Calculated properties

Compound; Space group; System; Method; Remark; Result
Cu (111) [Fm-3m]/SrN6 (113) [Fddd]; -; -; r2SCAN+rVV10; -; "shortest film–substrate distance 2.16 angstrom; interfacial dipole energy 1.35 eV"
silver tricyanomethanide; Ima2; -; HISS; -; "computed maximum bandgap in the neighbourhood of the Fermi energy 5.454 eV; computed highest occupied to lowest unoccupied eigenvalue gap 5.454 eV"
AgSr2; I4/mcm; -; DFT-r2SCAN; -; "spectral width of the indefinite-permittivity range 0.00 eV; interband ε2 averaged over 800–2500 nm 30"
KInTe2 (110) [I4/mcm]/LuNbO4 (22-1) [C2/c]; -; -; r2SCAN+rVV10; -; "work of separation 0.349 J m-2; shortest film–substrate distance 2.59 angstrom; interfacial dipole energy -1.30 eV"
Ba6H2IN3; P-3m1; -; r2SCAN+rVV10; -; average electron effective mass 0.87 mₑ
Nb4Te8Zn; F-43m; -; r2SCAN+rVV10; -; "elastic stiffness C11 99.0 GPa; elastic stiffness C12 38.3 GPa; elastic stiffness C44 36.5 GPa"
HfS3/HfS2 bilayer; -; -; r2SCAN+rVV10; -; "interfacial binding energy (Eb) 15.25 meV Å⁻²; interlayer distance 3.382 angstrom; interface dipole potential step -0.082 eV"
Rb2S4Zr; Pbca; -; r2SCAN+rVV10; -; "E above hull 0.0 meV atom⁻¹; cohesive energy per atom 4.38 eV/atom; crystallographic density Dx 3.35 g/cm3"
C2Sc3Sn; P63/mmc; -; DFT (LDA); -; formation enthalpy -0.65 eV/atom
As3H5Mn4O11; P-1; -; r2SCAN+U+rVV10; -; formation enthalpy -1.52 eV/atom
ScHf5N3; C2/m; -; DFT-r2SCAN; -; formation enthalpy -1.35 eV/atom
BaPdGeSi2; I4mm; -; DFT-r2SCAN; -; worst-axis ρ0λ 26.4 ×10⁻¹⁶ Ω m²
Ba2Y2Ge2O; I4/mmm; (100) surface, 4.6 Å film; HISS; -; E_vac − E_VBM 1.90 eV
β-calcium tetraborate; -; C incorporated on the O sublattice, site 4b at 0.23 0.86 0.66; DFT-HSE06; further charges may be stable; "trap level Et − Ev (0/1-) 3.02 eV; trap depth Ec − Et (0/1-) 5.57 eV; trap level Et − Ev (1-/2-) 5.09 eV; trap depth Ec − Et (1-/2-) 3.49 eV"
AuCu5Pt6; Immm; -; DFT-r2SCAN; -; "average volume of platinum atoms by Bader partitioning 16.8 Å³; average volume of copper atoms by Bader partitioning 10.1 Å³; average volume of gold atoms by Bader partitioning 16.1 Å³"
silicon-I; -; complex formed by a Si interstitial and a Bi substitutional; DFT-HSE06; -; "pairing energy (Fermi level at the valence band maximum, > 0 is attractive) -0.65 eV; pairing energy (Fermi level in the middle of the gap, > 0 is attractive) -0.13 eV; pairing energy (Fermi level at the conduction band minimum, > 0 is attractive) 0.65 eV; pairing energy (neutral pair from neutral constituents, > 0 is attractive) 0.47 eV"
BiKMg; P4/nmm; at 2 GPa; DFT-HSE06; -; cell volume per atom 31.3 A^3/atom
MoW2; C2/m; -; DFT-r2SCAN; -; "color coordinate L* 80; CIE a* 0.00; colour coordinate b* 2; CIELAB chroma 2"
Pd8CuIn2; C2/m; -; DFT-r2SCAN; -; "absorption cross section per unit volume of a small sphere in water from 400 to 700 nm 19 μm²/μm³; absorption cross section per unit volume of a small sphere in water from 700 to 1350 nm 4.7 μm²/μm³"
I6InK2Rb3; C2/m; -; r2SCAN+rVV10; -; "E above hull 16 meV atom⁻¹; cohesive energy per atom 2.80 eV/atom; crystallographic density Dx 3.68 g/cm3; formation energy E_f calculated with spin–orbit coupling (SOC) -1.476 eV/atom"
CoMo2Rh; Pmmm; -; DFT-r2SCAN; -; "absolute value of eQV_zz/h at the cobalt nucleus 23.1 MHz; max. NQR freq. (Co) 4.94 MHz; main component Vzz of the EFG tensor at Rh 1.22 ×10²¹ V/m²; (Vxx − Vyy)/Vzz at the Rh site 0.71"
Si (110) [Fd-3m]/BaSiN2 (010) [Cmce] heterojunction; -; -; r2SCAN+rVV10 with HSE06 band edges; -; "hole barrier from Si into BaSiN2 -0.0628 eV; electron barrier from BaSiN2 into Si -3.08 eV"
GeS1.25Se0.75; Fdd2; configurationally random alloy; r2SCAN+rVV10; -; "mixing energy 3.1 meV atom⁻¹; regular solution parameter Ω 0.020 eV per shared site; crystallographic density Dx 3.55 g/cm3; departure of the cell volume from Vegard's law (positive if larger) 0.2 %"
CuIrW2; I4/mmm; -; DFT-r2SCAN; -; formation enthalpy 0.16 eV/atom